Simulation summary

Task: estimate the PET-OMATPES (a learned potential that was trained on r2SCAN), at its own relaxed structure and not DFT's result for orthorhombic GeS₂ (space group #43).
Answer: volume of the conventional unit cell 1919 Å³, number of formula units Z 24 and volume per atom 26.65 Å³

Task: estimate the RPBE result for Sc2Se2Te (space group I-4m2).
Answer: volume of the conventional unit cell (10 atoms) 303.0 Å³